{"compound": "cubic Mn₃Pb", "space_group": "Fm-3m, cubic", "method": "DFT (r2SCAN)", "remark": "not the ground state", "lowest Γ-point phonon frequency excluding acoustic modes (imaginary reported as negative) [1/cm]": 115.7}
{"compound": "monoclinic Cd₃PBrI₂", "space_group": "Pm, monoclinic", "system": "uniaxial strain ∥ [010]: +0.75%", "method": "DFT (r2SCAN)", "lowest Γ-point phonon frequency excluding acoustic modes (imaginary reported as negative) [1/cm]": 23.62, "orientationally averaged electronic relative permittivity εr,∞": 4.834, "long-wavelength refractive index n∞ averaged over polarisation directions": 2.199}
{"compound": "hexagonal BaTlS₆I", "space_group": "P-6m2, hexagonal", "method": "SevenNet-0 (machine-learned potential)", "lowest Γ-point phonon frequency excluding acoustic modes (imaginary reported as negative) [1/cm]": -39.37}
{"compound": "V2B3", "space_group": "Cmcm", "method": "PET-OMat-S (machine-learned potential)", "lowest Γ-point phonon frequency excluding acoustic modes (imaginary reported as negative) [1/cm]": 187.3}
{"compound": "orthorhombic Sn₃SiGe₄", "space_group": "Amm2, orthorhombic", "system": "-0.5% (100) biaxial strain", "method": "GFN1-xTB (tight binding)", "lowest Γ-point phonon frequency excluding acoustic modes (imaginary reported as negative) [1/cm]": 31.79}
{"compound": "NbGe2", "space_group": "Fddd", "method": "DFT-PBEsol", "lowest Γ-point phonon frequency excluding acoustic modes (imaginary reported as negative) [1/cm]": 100.1}
{"compound": "rhombohedral Al₂B₃N₅", "space_group": "R3m, rhombohedral", "system": "-0.75% (0001) biaxial strain", "method": "DFT-PBEsol", "lowest Γ-point phonon frequency excluding acoustic modes (imaginary reported as negative) [1/cm]": 132.8, "average κL at 300 K [W/m-K]": 98.78, "phonon thermal conductivity perpendicular to the c-axis at 300 K [W/m-K]": 125.6, "Tr(κL)/3 at 300 K with zero isotopic mass variance [W/m-K]": 103.7}
{"compound": "cubic Rb₂MgCaF₆", "space_group": "Fm-3m, cubic", "method": "PET-MAD-S 1.6 (machine-learned potential)", "lowest Γ-point phonon frequency excluding acoustic modes (imaginary reported as negative) [1/cm]": 79.28}
{"compound": "orthorhombic Ga₅P₄Sb", "space_group": "Imm2, orthorhombic", "system": "+0.5% (100) biaxial strain", "method": "PET-MAD-S 1.6 (machine-learned potential)", "lowest Γ-point phonon frequency excluding acoustic modes (imaginary reported as negative) [1/cm]": 63.38}
{"compound": "triclinic BaB₂SiTe₆", "space_group": "P1, triclinic", "method": "DFT (r2SCAN)", "lowest Γ-point phonon frequency excluding acoustic modes (imaginary reported as negative) [1/cm]": 45.15}
{"compound": "Ta2NbRuN4", "space_group": "Pmm2", "method": "DFT-PBEsol", "lowest Γ-point phonon frequency excluding acoustic modes (imaginary reported as negative) [1/cm]": -215.2}
{"compound": "hexagonal gallium(II) telluride", "system": "uniaxial strain ∥ [1-100]: +1.2%", "method": "r2SCAN+D3(BJ)", "lowest Γ-point phonon frequency excluding acoustic modes (imaginary reported as negative) [1/cm]": 16.10}